Formula; Space group; Functional; Result
Ca1 F2 O1 Pt1; Pmm2, no. 25; r2SCAN; "conventional cell volume 1068 Å³; number of atoms in the cell 80"
Sc3Co; Pnma; r2SCAN; conventional cell volume (16 atoms) 322.7 Å³
S2 Sb2 Te1; Pnma, no. 62; r2SCAN+rVV10; "conventional cell volume 541.8 Å³; number of atoms in the cell 20"
Li3 Nb1 S2 Se2; Cmm2, no. 35; PBEsol; "conventional cell volume 454.1 Å³; number of atoms in the cell 16"
PaCo2; Fd-3m; r2SCAN; "conventional cell volume (Z = 8) 337.7 Å³; volume per atom 14.07 Å³"
O4 Si1 Ti1; P63mc, no. 186; r2SCAN; "conventional cell volume 245.5 Å³; number of formula units Z 2"
niobium antimonide (Nb5Sb4); I4/m, no. 87; r2SCAN; "conventional cell volume (Z = 2) 386.3 Å³; volume per atom 21.46 Å³"
palladium fluoride (PdF2); P21/c, no. 14; HSE06; "conventional cell volume (Z = 2) 97.08 Å³; volume per atom 16.18 Å³"